{"compound": "MoCu", "space_group": "P-6m2", "method": "MACE-MPA-0 (machine-learned potential)", "unit cell volume [Å³]": 28.10, "number of formula units Z": 1}
{"compound": "paraelectric lithium metatantalate", "method": "GGA-PBEsol", "unit cell volume (hexagonal axes) [Å³]": 317.9, "number of formula units Z": 6}
{"compound": "tetragonal MgZr3N4", "space_group": "I4/mmm", "method": "GGA-PBEsol", "unit cell volume (16 atoms) [Å³]": 183.6}
{"compound": "orthorhombic Sc2CuGa2", "space_group": "Amm2", "method": "r²SCAN", "unit cell volume (Z = 2) [Å³]": 173.7}